Formula & Symmetry & Functional & Unscreened Drude plasma energy [eV] & Lowest unscreened intraband plasma energy over electric-field directions [eV] & Energy of the lowest plasmon mode [eV] & Total solar absorptance of an opaque surface [%] & Daylight transmission at 10 nm thickness [%] & Spectral width of the hyperbolic regime [eV] \\
\hline
orthorhombic TiNbB$_3$ & Cmcm, #63 & r²SCAN & 3.97 & 3.72 & 22.83 & 43 & 22 & 0.00 \\